{"compound": "La-Mg-Rh-Au compound La₂Mg₄RhAu", "space_group": "Amm2, orthorhombic", "method": "r2SCAN meta-GGA", "modulus of rigidity [GPa]": 25.3, "elastic modulus (E) [GPa]": 65.6, "Poisson's coefficient ν": 0.30, "density [g/cm³]": 5.84, "bulk modulus [GPa]": 53.4, "Ranganathan–Ostoja-Starzewski anisotropy index": 1.1}